Simulation summary

| crystal | space group | theory | result |
|---|---|---|---|
| Ba5PbP2 | I4/mcm | r²SCAN+rVV10 | Ba 5p orbital occupancy per atom 6.0; centre of gravity of the occupied Ba 5p states with respect to the top of the valence band -14.01 eV; Pb 6s orbital occupancy per atom 1.8; centre of gravity of the occupied Pb 6s states with respect to the top of the valence band -7.54 eV; Pb 6p orbital occupancy per atom 4.3; centre of gravity of the occupied Pb 6p states with respect to the top of the valence band -0.67 eV |
| tetragonal Sr2Pt3ZnSn4 | P-4m2 | r²SCAN | Sn 5p orbital occupancy per atom 3.1; occupied Sn 5p band center relative to the Fermi level -3.09 eV |
| CaY2S4 | Cmcm | r²SCAN | Y 4d orbital occupancy per atom 1.7; S 3p orbital occupancy per atom 4.9; centre of gravity of the occupied S 3p states with respect to the top of the valence band -1.84 eV |
| trigonal AcCrPuO6 | P-31c | r²SCAN+U | Pu 6d orbital occupancy per atom 1.5; centre of gravity of the occupied Pu 6d states with respect to the top of the valence band -4.17 eV; Pu 5f orbital occupancy per atom 4.7; centre of gravity of the occupied Pu 5f states with respect to the top of the valence band -2.24 eV; O 2p orbital occupancy per atom 4.6; centre of gravity of the occupied O 2p states with respect to the top of the valence band -3.09 eV |
| Ag3Ni2RhO6 | C2/m | r²SCAN+U | O 2p orbital occupancy per atom 5.0; occupied O 2p band center relative to the Fermi level -3.89 eV |
| rhombohedral Mn2Rh4GaGe | R-3m | r²SCAN | Ga 4p orbital occupancy per atom 2.3; occupied Ga 4p band center relative to the Fermi level -4.04 eV; Ge 4s orbital occupancy per atom 1.4; occupied Ge 4s band center relative to the Fermi level -9.96 eV; Ge 4p orbital occupancy per atom 2.8; occupied Ge 4p band center relative to the Fermi level -4.70 eV |
| rhombohedral BaSr7MnTi7O24 | R3m | r²SCAN+U | O 2p orbital occupancy per atom 5.1; centre of gravity of the occupied O 2p states with respect to the top of the valence band -2.28 eV |
| tetragonal ordered IrIn0.2Ga0.8 | P4/mmm | r²SCAN | Ir 5d orbital occupancy per atom 8.1; occupied Ir 5d band center relative to the Fermi level -3.29 eV; In 5s orbital occupancy per atom 0.9; occupied In 5s band center relative to the Fermi level -7.35 eV; In 5p orbital occupancy per atom 2.1; occupied In 5p band center relative to the Fermi level -4.71 eV |
| monoclinic Pt4AuIn | P2_1/m | r²SCAN | Pt 5d orbital occupancy per atom 9.0; occupied Pt 5d band center relative to the Fermi level -3.03 eV; Au 5d orbital occupancy per atom 9.6; occupied Au 5d band center relative to the Fermi level -4.61 eV; In 5s orbital occupancy per atom 1.1; occupied In 5s band center relative to the Fermi level -6.91 eV |
| monoclinic C14H10ClN3Pd | C2/c | r²SCAN+rVV10 | H 1s orbital occupancy per atom 0.7; centre of gravity of the occupied H 1s states with respect to the top of the valence band -6.63 eV; Cl 3p orbital occupancy per atom 5.6; centre of gravity of the occupied Cl 3p states with respect to the top of the valence band -2.20 eV |
| monoclinic EuHfSi2O7 | C2 | r²SCAN | Eu 5d orbital occupancy per atom 0.8; centre of gravity of the occupied Eu 5d states with respect to the top of the valence band -7.14 eV; Eu 4f orbital occupancy per atom 6.9; centre of gravity of the occupied Eu 4f states with respect to the top of the valence band -0.09 eV; Hf 5d orbital occupancy per atom 1.6; centre of gravity of the occupied Hf 5d states with respect to the top of the valence band -7.85 eV |
| CsUPo2 | P63/mmc | r²SCAN+rVV10 | Po 6p orbital occupancy per atom 4.7; centre of gravity of the occupied Po 6p states with respect to the top of the valence band -2.49 eV |
| monoclinic Ag6ZnGa2 | C2/m | r²SCAN | Ga 4p orbital occupancy per atom 2.6; occupied Ga 4p band center relative to the Fermi level -3.70 eV |
| hexagonal Y3Mg3Rh2Zn | P-62m | r²SCAN | Y 4d orbital occupancy per atom 2.2; occupied Y 4d band center relative to the Fermi level -2.01 eV; Rh 4d orbital occupancy per atom 8.6; occupied Rh 4d band center relative to the Fermi level -2.27 eV; Zn 3d orbital occupancy per atom 10; occupied Zn 3d band center relative to the Fermi level -7.59 eV |
| monoclinic NaAsP2O8 | C2/m | r²SCAN | O 2p orbital occupancy per atom 4.9; centre of gravity of the occupied O 2p states with respect to the top of the valence band -3.23 eV |
| tetragonal Y2PdAl | P4/mmm | r²SCAN | Y 4d orbital occupancy per atom 2.0; occupied Y 4d band center relative to the Fermi level -2.14 eV; Pd 4d orbital occupancy per atom 9.3; occupied Pd 4d band center relative to the Fermi level -3.18 eV; Al 3p orbital occupancy per atom 2.3; occupied Al 3p band center relative to the Fermi level -2.01 eV |